DFT results

Within DFT-r2SCAN, CuAl5Se8 (F-43m) is found to have an a-axis lattice thermal conductivity at 300 K (r2SCAN, phonon BTE) of 5.62 W m⁻¹ K⁻¹, a κL along b at 300 K (r2SCAN, phonon BTE) of 5.62 W m⁻¹ K⁻¹, a lattice thermal conductivity κL in the c direction at 300 K from the phonon BTE with the r2SCAN functional of 5.62 W m⁻¹ K⁻¹, a mean free path above which phonons carry half of the heat at 300 K (Boltzmann transport, r²SCAN) of 78.6 nm, an average lattice thermal conductivity κL at 300 K without isotope scattering (Boltzmann transport equation, r2SCAN) of 5.69 W m⁻¹ K⁻¹ and a four-phonon contribution to the total scattering rate of heat-carrying phonons at 300 K (BTE, r2SCAN) of 5.7 %.
Within r²SCAN+rVV10 with HSE06 band edges, cubic GeTe(111) on hexagonal MoTe2(0001), coincidence cell 2 is found to have a ΔEv (GeTe relative to MoTe2) of 0.895 eV and a ΔEc (GeTe relative to MoTe2) of -0.0317 eV.
A (110)-oriented surface of Co3SnB (Pm-3m, no. 221) (terminated by a half layer of Co over CoSnB) was studied in DFT-r2SCAN, where its mean in-plane tensile surface stress equals 2.0 N/m.
Ca3NiPd8 (R-3m, no. 166) was studied in DFT-r2SCAN, where its electric field gradient Vzz at Ni equals -0.21 ×10²¹ V/m², its EFG asymmetry parameter η at the Ni site equals 0.00, its magnitude of e²qQ/h at the Ni site equals 0.835 MHz and its Ni NQR frequency ν_NQR (highest line) equals 0.417 MHz.
Within r²SCAN shifted to the HSE06 gap, TmCu3S3 (R-3, no. 148) is found to have a long-wavelength refractive index of 2.79, a high-frequency dielectric constant of 7.80, a RI at 589 nm of 3.07, a zero-frequency electronic birefringence Δn(0) of 0.113, a Δn(589 nm) of 0.179 and a photon energy at which the direct absorption coefficient reaches 1 μm⁻¹ of 2.74 eV.
Mg3In2Se6 (R3, no. 146) was studied in r²SCAN and r²SCAN+rVV10, where its highest LO frequency of the IR-active modes equals 341 cm^-1.
Sr2MgO2Te (P4/mmm) was studied in r²SCAN+rVV10, where its mass per unit volume equals 5.13 g/cm³, its decomposition energy (negative if stable) equals 86 meV/atom and its cohesive energy (E_coh) equals 4.93 eV per atom.
Within DFT (LDA), CaMnCl6 (R-3, no. 148) is found to have a calculated band gap Eg of 0.97 eV.